First-principles data

At the r2SCAN meta-GGA level, CaRhPtGa2 (P4/nmm) shows a states at the Fermi level per eV per atom of its element (Ca 3d) of 0.23, a states at the Fermi level per eV per atom of its element (Rh 4d) of 0.30, a states at the Fermi level per eV per atom of its element (Pt 5d) of 0.23, a states at the Fermi level per eV per atom of its element (Ga 4s) of 0.063 and a states at the Fermi level per eV per atom of its element (Ga 4p) of 0.39.